Simulation summary

HSE06+BSE gives magnesium metastannate (Cmcm) a 589 nm refractive index with excitonic contributions included of 2.032. HSE06+BSE predicts that SnSiO4 (Cmmm) (+3% biaxial strain in the (010) plane, other dimensions held) has a 589 nm refractive index with excitonic contributions included of 2.040. HSE06+BSE gives NaAlSe2 (I-42d) (uniaxial [110] strain of +1.6%, laterally clamped) a 589 nm refractive index with excitonic contributions included of 2.451. HSE06+BSE gives BeMg3Te4 (Cm) a 589 nm refractive index with excitonic contributions included of 2.811. HSE06+BSE gives Be3HgS4 (P-43m) (at the lattice parameters of Be3HgSe4) a 589 nm refractive index with excitonic contributions included of 2.717. HSE06+BSE predicts that AsFCl2 (Cm) (at 4 gigapascals) has a 589 nm refractive index with excitonic contributions included of 2.348. HSE06+BSE gives ilmenite-type zinc metasilicate a 589 nm refractive index with excitonic contributions included of 1.917. Experimentally, ZnSiO3 (amorphous) has a refractive index of 1.65 (at 589 nm).